Within r2SCAN, Co2Rh4Ir5 (space group C2/m) is found to have a nearest neighbours (Rh–Rh) of 2.60 Å, a nearest neighbours (Co–Rh) of 2.63 Å, a nearest neighbours (Co–Ir) of 2.64 Å, a nearest neighbours (Ir–Ir) of 2.64 Å and a nearest neighbours (Rh–Ir) of 2.66 Å. A (0001)-oriented surface of Nb<sub>3</sub>C<sub>2</sub>O<sub>2</sub> (space group P-3m1) was studied in r2SCAN, where its surface energy equals 0.06 J/m2. Within PBEsol, SrCuTeO<sub>6</sub> (space group P312) is found to have a density of states within about 0.4 eV of the Fermi level of 0.404 states/eV per atom, a spin polarisation near the Fermi level of 37.94 % and a largest spin moment on one atom of 0.383 μB. K<sub>3</sub>La(BO<sub>3</sub>)<sub>2</sub> (space group Pnnm) was studied in r²SCAN + SOC, where its valence spin splitting equals 0.00 meV, its valence spin splitting coefficient α equals 0.00 eV Å, its conduction spin splitting equals 0.00 meV and its conduction spin splitting coefficient α equals 0.00 eV Å. Within PBEsol, ZrTiSn2C4 (space group P3m1) is found to have a volume of 15.3 Å³/atom. Within r²SCAN+rVV10 shifted to the HSE06 gap, K<sub>2</sub>Se<sub>2</sub>S (space group Cmc2<sub>1</sub>) is found to have a refractive index at 589 nm (along a) of 3.01, a refractive index at 589 nm (along b) of 2.02 and a refractive index at 589 nm (along c) of 2.52. La<sub>3</sub>ScSb<sub>5</sub> (space group P6<sub>3</sub>/mcm) was studied in r²SCAN+rVV10, where its mean Bader charge (La) equals 1.49 e, its mean Bader charge (Sc) equals 1.50 e and its mean Bader charge (Sb) equals -1.20 e. Sr<sub>2</sub>GaNbO<sub>6</sub> (space group C2/m) (T/K = 300) was studied in r2SCAN, where its cubic forces at classical thermal displacements percent of harmonic equals 13, its four phonon percent of heat carrying phonons scattering equals 15 and its tunnelling percent of conductivity equals 14. NdYSc<sub>2</sub>O<sub>6</sub> (space group Pm) was studied in r2SCAN, where its volume equals 12.9 Å³/atom. Within r²SCAN+rVV10, Y<sub>6</sub>BiSb<sub>3</sub>As<sub>2</sub> (space group C2/m) is found to have an elastic constant (C11) of 159 GPa, an elastic constant (C12) of 23.4 GPa, an elastic constant (C13) of 27.0 GPa, an elastic constant (C22) of 124 GPa, an elastic constant (C23) of 60.5 GPa and an elastic constant (C33) of 122 GPa. Mg on Y's site in YCuSe2 (space group C2/m) (in the growth that favours it most) was studied in r²SCAN with HSE06 band edges, where its formation energy with Fermi level in mid gap equals 0.19 eV. Within r²SCAN+rVV10, C<sub>6</sub>H<sub>18</sub>HgMnN<sub>4</sub>Sb<sub>2</sub>Se<sub>5</sub> (space group P-1) is found to have an energy above hull of 70 meV/atom, a cohesive energy of 3.78 eV/atom, a density of 3.75 g/cm³ and a formation energy with spin-orbit coupling of -0.244 eV/atom. Within r²SCAN+D3(BJ), ZrSn<sub>2</sub>S<sub>2</sub>Se<sub>4</sub> (space group C2/m) is found to have a lowest optical phonon at the zone centre (negative if imaginary) of 29.79 cm⁻¹. Cu3PdCl8 (space group C2/m) was studied in HSE06, where its sizes of the largest moments within atomic spheres (Cu) equals 0.66 μB and its sizes of the largest moments within atomic spheres (Cl) equals 0.14 μB. Hf<sub>3</sub>Ir<sub>2</sub>PdAl<sub>3</sub> (space group P-62m) was studied in r2SCAN, where its reflectance (450 nm) equals 51 %, its reflectance (550 nm) equals 48 %, its reflectance (633 nm) equals 54 % and its reflectance (650 nm) equals 54 %. Within vdW-DF-C09, MoAs<sub>2</sub> (space group C2/m) (initialized in the C2 phase) (remark: doubtful: it includes the strain energy of another functional's geometry) is found to have an energy relative to the C2/m structure of -0.01 meV/atom. A (110)-oriented surface of Fe<sub>5</sub>Ga (space group Cmmm) (half a plane of Ga termination above Fe) was studied in r2SCAN, where its tensile surface stress averaged over directions equals 2.8 N/m. InBS<sub>3</sub> (space group Cc) was studied in r²SCAN+rVV10, where its volume equals 18.8 Å³/atom. Ni(O<sub>2</sub>)F (space group C222<sub>1</sub>) was studied in r²SCAN+U, where its states at the Fermi level per eV per atom of its element (Ni 3d) equals 0.043, its states at the Fermi level per eV per atom of its element (O 2p) equals 0.20 and its states at the Fermi level per eV per atom of its element (F 2p) equals 0.011. Within optB88-vdW, Li<sub>5</sub>Pd (space group P-62m) is found to have a lowest optical phonon at the zone centre (negative if imaginary) of 126.5 cm⁻¹. Within MACE-MPA-0 (machine-learned potential), InScAl<sub>3</sub>N<sub>5</sub> (space group R3m) (ε_[0001] = +1.2%, uniaxial) is found to have an energy relative to the unstrained cell of 1.509 meV/atom and a uniaxial stress, positive in tension of 3.236 GPa. Within HSE06, a Ca atom occupying a Hf lattice site paired with an In atom occupying a Hf lattice site in monoclinic HfO<sub>2</sub> (remark: the host may rearrange around Ca_Hf–In_Hf(0)) is found to have a net spin moment (charge 0) of 1 μB. LiMnPo<sub>2</sub> (space group Pnnm) was studied in r2SCAN, where its net magnetic moment equals 1.00 μB/atom. HfIr4Sn6 (space group I-42m) was studied in r2SCAN, where its field gradient's asymmetry (Hf) equals 0.00. Li2PbF6 (space group P-31m) was studied in PBEsol (remark: doubtful), where its hole mass (harmonic mean over directions) equals 5.757 m_e. Hf<sub>3</sub>PSe<sub>3</sub> (space group Pm-3m) was studied in r²SCAN+rVV10, where its net magnetic moment equals 0.00 μB/atom. Within r2SCAN, Sc2Ir3Al9 (space group C2/c) is found to have a states at the Fermi level of 0.33 per eV per atom. A (11-20)-oriented surface of HfZrAsP (space group P-3m1) (slab thickness = 7.4 Å) was studied in rev-vdW-DF2 (remark: doubtful: it includes the strain energy of another functional's geometry), where its surface energy equals 1.91 J/m2. Y<sub>3</sub>CuGa<sub>3</sub> (space group C2/m) was studied in r2SCAN, where its permittivity at 633 nm (ε1) equals -2.5 and its permittivity at 633 nm (ε2) equals 14. Within r²SCAN+rVV10, Cs2LiMnS4 (space group Fddd) is found to have an electrons per atom (filled shells, Cs 5p) of 6.0, a band centre from the valence band top (filled shells, Cs 5p) of -7.79 eV, an electrons per atom (filled shells, Mn 3d) of 5.6, a band centre from the valence band top (filled shells, Mn 3d) of -2.95 eV, an electrons per atom (filled shells, S 3p) of 4.8 and a band centre from the valence band top (filled shells, S 3p) of -1.90 eV. YSc<sub>8</sub> (space group I4/mmm) was studied in r2SCAN, where its width of hyperbolic range equals 0.00 eV and its mean interband ε2 from 800 to 2500 nm equals 27. Within r²SCAN+U, Gd<sub>7</sub>Ti<sub>8</sub>O<sub>26</sub> (space group P1) is found to have a magnetisation of 0.17 T.